Simulation summary

At the r²SCAN level, AlGaCu₂La [I4̄m2, no. 119] shows a unit cell volume (Z = 2) of 184.4 Å³ and a volume per atom of 18.44 Å³.
At the BEEF-vdW level, SnCu₂Na₂Te₄ [C2/m, no. 12] shows a conventional cell volume of 503.0 Å³ and a number of formula units Z of 2.
At the r²SCAN level, PtBe₅ [F4̄3m, no. 216] shows a cell volume V (24 atoms) of 212.0 Å³ and a volume per atom of 8.835 Å³.
According to PBEsol, Zr2CuAs3 [P-4m2] has a conventional cell volume (6 atoms) of 107.4 Å³.
According to AM05, Mn2CoIn [P4mm] (remark: doubtful) has a cell volume of 52.86 Å³ and a number of formula units Z of 1.
At the r²SCAN level, CaRhO3 [Cmcm] shows a cell volume (20 atoms) of 221.6 Å³ and a volume per atom of 11.08 Å³.
At the PBEsol level, Ga₂In₃Sb₅ [C2/m, no. 12] shows a volume of the conventional unit cell of 514.4 Å³, a number of formula units Z of 2 and a volume per atom of 25.72 Å³.
At the RPBE level, Sn₂LaRbO₆ [P4/mmm, no. 123] shows a volume of the conventional unit cell (10 atoms) of 146.3 Å³.
At the r²SCAN level, LaRuMnSi2 [C2] shows a cell volume V (30 atoms) of 540.5 Å³.
At the r2SCANh level, Mg6HfV2O10 [P21/m] shows a unit cell volume of 383.0 Å³ and a number of atoms in the cell of 38.
According to r²SCAN, orthorhombic MgGeN₂ [Pna2₁, no. 33] has a unit cell volume (16 atoms) of 188.2 Å³.
According to PET-OMat-S (machine-learned potential), Rb2NaCe3S6 [C2/m] has a volume of the conventional unit cell (24 atoms) of 693.6 Å³ and a volume per atom of 28.90 Å³.